- Sc₇FeBr₁₂ (R3̄, no. 148): r2SCAN+rVV10 highest spin moment in any atom-centred sphere 0.40 Bohr magnetons